DFT results

Cr6AlSi2B6 [Cmmm] / DFT-PBEsol / volume of the unit cell (Z = 2) 265.8 Å³
triclinic AgInP2Se5S [P1, #1] / DFT (LDA) / cell volume V (10 atoms) 231.7 Å³
trigonal Mg6Pd2Cu [P-3m1, #164] / PET-MAD-S 1.6 (machine-learned potential) / unit cell volume (9 atoms) 156.7 Å³
Rb2MgSnS4 [I-42m] / r2SCAN+rVV10 / unit cell volume (16 atoms) 422.4 Å³
MnP-type WP [Pnma] / DFT (LDA) / cell volume V 112.4 Å³ / number of formula units Z 4
La2Be2O5 [C2/c] / DFT (r2SCAN) / volume of the unit cell 411.5 Å³ / number of atoms in the cell 36
Cu3PdSbSe5 [P212121] / r2SCAN+rVV10 / volume of the conventional unit cell 903.2 Å³ / number of formula units Z 4
monoclinic PtRh2O4 [P2/c, #13] / DFT (r2SCAN) / volume of the unit cell (Z = 2) 184.0 Å³
monoclinic Ga2TaSbO8 [P2/c, #13] / DFT (r2SCAN) / volume of the unit cell (Z = 2) 283.7 Å³
Hf3Al2B4 [R32] / DFT-PBEsol / volume of the conventional unit cell (hexagonal axes, 27 atoms) 329.8 Å³ / volume per atom 12.22 Å³
Ba2Al3GaTe8 [P-42m] / DFT (r2SCAN) / unit-cell volume (14 atoms) 503.4 Å³
monoclinic NaAlSe2 [C2/c, #15] / BLYP / unit cell volume (Z = 4) 461.0 Å³ / volume per atom 28.81 Å³
A15 Nb3Pb [Pm-3n] / r2SCAN0 / cell volume V 150.8 Å³ / number of formula units Z 2
PdCu3Au3 [R-3] / DFT (r2SCAN) / unit cell volume (hexagonal axes, 42 atoms) 616.1 Å³ / volume per atom 14.67 Å³
Ca3Zn9Si2 [Immm] / DFT (r2SCAN) / unit cell volume 502.3 Å³ / number of atoms in the cell 28 / volume per atom 17.94 Å³
rhombohedral CdMgSTe [R3m, #160] / PET-MAD-S 1.6 (machine-learned potential) / unit-cell volume (hexagonal axes, 12 atoms) 344.9 Å³
trigonal CsMgBiBr6 [P312, #149] / DFT (r2SCAN) / unit cell volume 366.5 Å³ / number of atoms in the cell 9
monoclinic ZrNb7N8 [C2/m, #12] / DFT-PBE / cell volume 350.9 Å³ / number of atoms in the cell 32
orthorhombic silver metavanadate [Pnma, #62] / DFT (r2SCAN) / cell volume 288.4 Å³ / number of atoms in the cell 20
monoclinic Sc3Au2Ga4 [C2/m, #12] / DFT (r2SCAN) / volume of the unit cell 327.1 Å³ / number of formula units Z 2
cubic sodium oxide [Pn-3m, #224] / DFT (LDA) / volume of the conventional unit cell 118.3 Å³ / number of atoms in the cell 6 / volume per atom 19.72 Å³
rhombohedral MgBi2TiO6 [R3, #146] / DFT (LDA) / conventional cell volume (hexagonal axes) 360.3 Å³ / number of formula units Z 3
monoclinic K2AcNpS4 [P2/m, #10] / r2SCAN+rVV10 / unit cell volume 231.4 Å³ / number of formula units Z 1
rhombohedral platinum disulfide [R-3m, #166] / r2SCAN+D3(BJ) / cell volume V (hexagonal axes) 344.0 Å³ / number of formula units Z 6
rhombohedral Ga2ScAlN4 [R3m, #160] / PET-OMat-S (machine-learned potential) / cell volume V (hexagonal axes, 24 atoms) 237.1 Å³
RbCdZnSb2 [Cmme] / r2SCAN+rVV10 / volume of the conventional unit cell (Z = 4) 605.2 Å³
trigonal SiGe [P3m1, #156] / GFN1-xTB (tight binding) / unit cell volume (8 atoms) 184.8 Å³ / volume per atom 23.11 Å³
orthorhombic MoW7N8 [Imm2, #44] / DFT (r2SCAN) / unit-cell volume 322.9 Å³ / number of formula units Z 2
rhombohedral CrFe3Co4 [R-3m, #166] / DFT (r2SCAN) / cell volume (hexagonal axes, 24 atoms) 276.0 Å³
InAl5Sb6 [Pmm2] / DFT-PBEsol / unit cell volume 359.9 Å³ / number of formula units Z 1 / volume per atom 30.00 Å³
chalcopyrite silver aluminum sulfide / SevenNet-l3i5 (machine-learned potential) / unit cell volume 347.5 Å³ / number of formula units Z 4 / volume per atom 21.72 Å³
Sc2Se [P63/mmc] / DFT-PBEsol / unit cell volume 131.5 Å³ / number of atoms in the cell 6 / volume per atom 21.91 Å³